Calculated properties

Cu4TeSeS2 [I-4] by r2SCAN meta-GGA -> visible light transmittance of a 10 nm film 84 %, width of the photon-energy range with hyperbolic dispersion 0.00 eV, mean interband ε″ (800–2500 nm) 20
AsIn2 [P-3m1] by r2SCAN+rVV10 -> visible light transmittance of a 10 nm film 11 %, width of the photon-energy range with hyperbolic dispersion 0.00 eV, mean interband ε″ (800–2500 nm) 18
At2ClZr [Cmcm] by r2SCAN+rVV10 -> visible light transmittance of a 10 nm film 86 %, width of the photon-energy range with hyperbolic dispersion 1.22 eV, mean interband ε″ (800–2500 nm) 0.90
Hf4N5Sc [I4/m] by r2SCAN meta-GGA -> visible light transmittance of a 10 nm film 71 %, width of the photon-energy range with hyperbolic dispersion 0.00 eV, mean interband ε″ (800–2500 nm) 12
RhSr2 [Fm-3m] by r2SCAN meta-GGA -> visible light transmittance of a 10 nm film 36 %, mean interband ε″ (800–2500 nm) 9.7
Sc5S6 [C2/m] by r2SCAN meta-GGA -> visible light transmittance of a 10 nm film 88 %, width of the photon-energy range with hyperbolic dispersion 0.00 eV, mean interband ε″ (800–2500 nm) 9.2
KRhPaS3 [Cmcm] by r2SCAN meta-GGA -> visible light transmittance of a 10 nm film 57 %, width of the photon-energy range with hyperbolic dispersion 0.25 eV, mean interband ε″ (800–2500 nm) 5.7
Ag2Br5Se [Cmcm] by r2SCAN+rVV10 -> visible light transmittance of a 10 nm film 64 %, width of the photon-energy range with hyperbolic dispersion 1.57 eV, mean interband ε″ (800–2500 nm) 0.18
Li4BaAg2 [P42/mnm] by r2SCAN meta-GGA -> visible light transmittance of a 10 nm film 59 %, width of the photon-energy range with hyperbolic dispersion 0.00 eV, mean interband ε″ (800–2500 nm) 35
Ca4ScS5 [I4/mmm] by r2SCAN meta-GGA -> visible light transmittance of a 10 nm film 92 %, width of the photon-energy range with hyperbolic dispersion 0.46 eV, mean interband ε″ (800–2500 nm) 3.9
Sr2CuS3 [Immm] by r2SCAN meta-GGA -> visible light transmittance of a 10 nm film 82 %, width of the photon-energy range with hyperbolic dispersion 1.36 eV, mean interband ε″ (800–2500 nm) 0.28
AuCa2Sr3 [Immm] by r2SCAN meta-GGA -> visible light transmittance of a 10 nm film 63 %, width of the photon-energy range with hyperbolic dispersion 0.00 eV, mean interband ε″ (800–2500 nm) 28
AgF6Tl2 [P42/mnm] by r2SCAN meta-GGA -> visible light transmittance of a 10 nm film 82 %, width of the photon-energy range with hyperbolic dispersion 0.22 eV, mean interband ε″ (800–2500 nm) 1.9
Ca2O6SbSn [P21/m] by r2SCAN meta-GGA -> visible light transmittance of a 10 nm film 78 %, width of the photon-energy range with hyperbolic dispersion 1.02 eV, mean interband ε″ (800–2500 nm) 0.02
LiYbNb2O6F [I-4m2] by r2SCAN meta-GGA -> visible light transmittance of a 10 nm film 95 %, width of the photon-energy range with hyperbolic dispersion 0.53 eV, mean interband ε″ (800–2500 nm) 0.57
LaN4Zr3 [P63/mmc] by r2SCAN meta-GGA -> visible light transmittance of a 10 nm film 76 %, width of the photon-energy range with hyperbolic dispersion 0.00 eV, mean interband ε″ (800–2500 nm) 25
Ba3Sr2Au4 [C2/m] by r2SCAN meta-GGA -> visible light transmittance of a 10 nm film 57 %, width of the photon-energy range with hyperbolic dispersion 0.00 eV, mean interband ε″ (800–2500 nm) 27
Br4CrFr2 [I4/mmm] by r2SCAN+U+rVV10 -> visible light transmittance of a 10 nm film 98 %, width of the photon-energy range with hyperbolic dispersion 0.27 eV, mean interband ε″ (800–2500 nm) 1.2
ZrTi5N6 [C2/m] by r2SCAN meta-GGA -> visible light transmittance of a 10 nm film 71 %, width of the photon-energy range with hyperbolic dispersion 0.00 eV, mean interband ε″ (800–2500 nm) 10
CrN [F-43m] by r2SCAN meta-GGA -> visible light transmittance of a 10 nm film 25 %, mean interband ε″ (800–2500 nm) 14
MgSe5Y4 [I4/m] by r2SCAN meta-GGA -> visible light transmittance of a 10 nm film 75 %, width of the photon-energy range with hyperbolic dispersion 0.00 eV, mean interband ε″ (800–2500 nm) 22
CsNiS [C2/m] by r2SCAN+rVV10 -> visible light transmittance of a 10 nm film 76 %, width of the photon-energy range with hyperbolic dispersion 0.95 eV, mean interband ε″ (800–2500 nm) 3.0
YHf3Zr2N6 [C2/m] by r2SCAN meta-GGA -> visible light transmittance of a 10 nm film 58 %, width of the photon-energy range with hyperbolic dispersion 0.00 eV, mean interband ε″ (800–2500 nm) 42
MgSc4Se5 [I4/m] by r2SCAN meta-GGA -> visible light transmittance of a 10 nm film 85 %, width of the photon-energy range with hyperbolic dispersion 0.00 eV, mean interband ε″ (800–2500 nm) 16
InS5Sr4 [I4] by r2SCAN+rVV10 -> visible light transmittance of a 10 nm film 79 %, width of the photon-energy range with hyperbolic dispersion 0.72 eV, mean interband ε″ (800–2500 nm) 0.00
CsF9V3 [P6/mmm] by r2SCAN+U -> visible light transmittance of a 10 nm film 99 %, width of the photon-energy range with hyperbolic dispersion 0.44 eV, mean interband ε″ (800–2500 nm) 0.37